DFT results

Crystal  Symmetry  System  Method  Remark  Result
rhombohedral double perovskite Ba2BiSbO6  -  Sn_{Bi} center, optimal growth conditions for forming the defect  r2SCAN with HSE06 band edges  -  formation energy with Fermi level at valence band top (charge +1) -1.14 eV; formation energy with Fermi level at valence band top (charge 0) 1.33 eV; formation energy with Fermi level at valence band top (charge -1) 3.33 eV
ZnAsF5  C2/c  O_{F} center, Wyckoff site 8f, x = 0.22, y = 0.42, z = 0.46, optimal growth conditions for forming this defect  r2SCAN with HSE06 band edges  further charges may be stable  formation energy with Fermi level at valence band top (charge +1) -1.75 eV; formation energy with Fermi level at valence band top (charge -1) 3.25 eV